[r²SCAN+rVV10] InHF4 in No. 15: volume of the unit cell (24 atoms) = 277.7 Å³, volume per atom = 11.57 Å³
[r2SCAN] vanadium iridium carbide V2IrC in No. 194: cell volume (Z = 2) = 91.04 Å³, volume per atom = 11.38 Å³
[PET-OMAD-S (machine-learned potential)] 1T-PdSe2 (remark: doubtful: it relaxed to a cell whose proportions differ from the given one's by over 8%): unit cell volume (Z = 1) = 57.07 Å³
[mBEEF] indium gallium phosphide InGa3P4 in No. 156: volume of the unit cell = 174.7 Å³, number of formula units Z = 1, volume per atom = 21.84 Å³
[PBEsol] tin hafnium oxide SnHfO3 in No. 160: cell volume (hexagonal axes, 15 atoms) = 213.0 Å³
[r²SCAN+rVV10] barium erbium copper selenide BaErCuSe3 in No. 63: unit-cell volume = 600.7 Å³, number of formula units Z = 4
[r2SCAN] tantalum cobalt nickel silicide Ta2Co2NiSi in No. 40: unit cell volume (24 atoms) = 301.9 Å³
[rev-vdW-DF2] HfSeTe in No. 10: unit cell volume (6 atoms) = 165.3 Å³, volume per atom = 27.55 Å³
[PBE+D3] body-centered cubic Mg: unit cell volume (2 atoms) = 45.98 Å³
[HSE06+D3(BJ)] NbSe2H in R3m: cell volume V (hexagonal axes, Z = 3) = 185.9 Å³, volume per atom = 15.49 Å³
[r²SCAN+rVV10] cesium cobalt telluride CsCo3Te3 in No. 176: unit-cell volume (14 atoms) = 371.6 Å³
[MACE-MPA-0 (machine-learned potential)] nickel palladium antimonide Ni3Pd3Sb2 in No. 119: unit cell volume = 237.7 Å³, number of formula units Z = 2